Calculations on Sc₄BiSe₃ (space group P2/c) with DFT (PBEsol) yield a unit cell volume (Z = 2) of 339.8 Å³.
With DFT (PBEsol), we obtain for In₃Ga₃AlP₇ (space group R3m) a unit cell volume (hexagonal axes, Z = 3) of 939.2 Å³.
With PBE+D4, we obtain for Ba4P2FCl (space group C2/m) a unit cell volume (Z = 2) of 526.8 Å³.
With DFT (r2SCAN), we obtain for FeIrPt₆ (space group I4/mmm) a unit cell volume of 238.0 Å³ and a number of formula units Z of 2.
Calculations on Na2Ca3PaTe6 (space group C2/m) with r2SCAN+rVV10 yield a unit cell volume (24 atoms) of 764.2 Å³.
With DFT (r2SCAN), we obtain for Y₂RhGa₃ (space group Cm) a unit cell volume (12 atoms) of 236.2 Å³ and a volume per atom of 19.68 Å³.
With DFT (LDA), we obtain for MgCd₃Te₄ (space group Cm) a unit cell volume of 535.6 Å³ and a number of atoms in the cell of 16.
With PET-OMat-S (machine-learned potential), we obtain for Nb2Cu3Al (space group P63/mmc) a unit cell volume (12 atoms) of 170.8 Å³ and a volume per atom of 14.23 Å³.
With DFT (PBEsol), we obtain for CdHg3SeS2Te (space group Cm) a unit cell volume (16 atoms) of 451.4 Å³ and a volume per atom of 28.21 Å³.
Calculations on CdZn₂SeTe₂ (space group P3m1) with DFT (r2SCAN) yield a unit cell volume of 170.9 Å³ and a number of formula units Z of 1.
With r2SCAN+rVV10, we obtain for Cd₂InAsTe₂ (space group Pmn2₁) a unit cell volume of 387.2 Å³, a number of formula units Z of 2 and a volume per atom of 32.27 Å³.
Calculations on LiAlO₂ (space group P4₁2₁2) with DFT (PBEsol) yield a unit cell volume (Z = 4) of 167.7 Å³.
Calculations on K₂AgCeBr₆ (space group P2₁/c) with r2SCAN+U yield a unit cell volume (20 atoms) of 672.2 Å³.
With hybrid DFT (HSE06), we obtain for RaAc₂O₄ (space group Fd3̄m) a unit cell volume (Z = 8) of 1277 Å³.
With DFT (r2SCAN), we obtain for HfTaAlC (space group P6₃mc) a unit cell volume of 122.0 Å³, a number of formula units Z of 2 and a volume per atom of 15.25 Å³.
Calculations on FeNi₃B₄ (space group Cm) with DFT (PBEsol) yield a unit cell volume of 124.6 Å³ and a number of atoms in the cell of 16.